DFT results

Within r2SCAN meta-GGA, SnRh4Ca2Sb3 [P-4m2] is found to have a permittivity at 633 nm (ε1) of -5.1 and a permittivity at 633 nm (ε2) of 11. Within r²SCAN+SOC, CB electrons in CdSb2 [I4122] (remark: The undoped crystal's own electrons and holes change the coefficient by 10 μV/K or more up to 10¹⁸ per cm³ at 300 K, up to 10¹⁹ at 600 K and up to 10¹⁹ at 900 K, and the second set's often at heavier doping and lower temperature too. Those values hang on the gap, and on giving electrons and holes the same relaxation time. r2SCAN usually makes a gap too narrow. HSE06 gives these bands a gap of 0.34 eV) is found to have a Seebeck coefficient at 600 K (doping 1e+18 per cm³) of -96 μV/K, a Seebeck coefficient at 600 K (doping 1e+19 per cm³) of -162 μV/K and a Seebeck coefficient at 600 K (doping 1e+20 per cm³) of -75 μV/K.